Calculated properties

crystal & space group & case & theory & result \\
\hline
BaCa₃Pt & I4mm, No. 107 & - & r²SCAN+rVV10 & absorption of a small sphere in water (400 to 700 nm) 47 μm²/μm³; absorption of a small sphere in water (700 to 1350 nm) 6.6 μm²/μm³ \\
Ta₂CSeTe & - & ultrathin sheet, bilayer, parallel stacking, Te over Ta & r²SCAN+D3(BJ) & density of states within about 0.2 eV of the Fermi level 0.177 states/eV per atom; binding energy of the two layers 0.546 J/m² \\
BaCrS₂ & P4/nmm, No. 129 & - & r2SCAN & plasma frequency 0.51 eV; rms Fermi velocity 2.07 ×10⁵ m/s; resistivity times mean free path 413 ×10⁻¹⁶ Ω m²; lowest plasma frequency 0.03 eV; highest plasma frequency 0.62 eV; resistivity times mean free path along best axis 276 ×10⁻¹⁶ Ω m² \\
Sr₂CrTaO₆ & I4/m, No. 87 & - & HSE06 & calculated least direct gap 4.24 eV; calculated band gap with spin-orbit coupling 3.93 eV \\